{"formula": "K2CrTe2", "sg": "C2/m", "xc": "DFT-r2SCAN", "net magnetic moment [μB/formula unit]": 4.0}
{"formula": "CsRb3Ni2O4", "sg": "Amm2", "xc": "DFT (LDA)", "remark": "another spin order may be lower", "net magnetic moment [μB per formula unit]": 4.00}